First-principles data

monoclinic BaCuSbSe3 (P21/m), (010) surface plane, slab thickness = 8.2 Å by r²SCAN -> E_surf 0.34 J/m2
triclinic C7H10N2O2 (P-1) by r²SCAN+rVV10 -> energy separation ΔE to the next valence band 0.03 eV